First-principles data

r²SCAN predicts that Ag2TlBiCl6 (space group R3) has a volume of the conventional unit cell (hexagonal axes) of 850.6 Å³, a number of formula units Z of 3 and a volume per atom of 28.35 Å³.

SG4 predicts that Mg3AlB8 (space group P6/mmm) has a volume of the conventional unit cell (12 atoms) of 109.7 Å³.